r²SCAN, with a whole hole run on SF7B (space group Pnma, #62), element: S, hole: whole finished: S K-edge E_0 (first inflection, FCH) = 2477.7 eV, S K-edge first-peak energy with a full core hole = 2478.2 eV, X-ray absorption cross section at the first maximum of the sulfur K edge in the full-core-hole approximation = 1.369 Mb, photon energy of the most intense S 1s NEXAFS resonance with a full core hole = 2478.2 eV